DFT results

r2SCAN+rVV10 predicts that rhombohedral cesium germanium bromide in R3m has a mass of the holes' large polaron of 0.163 mₑ, a Fröhlich coupling α of the electrons of 1.59, a binding of the electrons' large polaron of 32.3 meV, a Fröhlich coupling α of the holes of 1.22 and a binding of the holes' large polaron of 24.6 meV.